Simulation summary

Task: estimate the r2SCAN result for tetragonal RuRh2Zn (P4/mmm, No. 123).
Answer: average interband contribution to Im(ε) in the 800–2500 nm range 78

Q: What does r2SCAN give for orthorhombic NiPd6Au2 (Fmmm, No. 69)?
A: The Ni-projected spin moment magnitude from a calculation with spin-orbit coupling is 1.26 μB, the Pd-projected spin moment magnitude from a calculation with spin-orbit coupling is 0.16 μB and the total spin moment (SOC included) is 2.19 μB per formula unit.

Q: What does r2SCAN give for CuSeS (Pmn21)?
A: The compression modulus is 78 GPa.

Q: What does SevenNet-0+D3(BJ) (machine-learned potential) give for rhombohedral HgIn4Sb4S (R3m, No. 160)?
A: The average volume per atom is 33.4 Å^3/atom.